Simulation summary

We ran mBEEF on InSc3O (Pm-3m, no. 221) and found that its unit cell volume (Z = 1) is 88.78 Å³.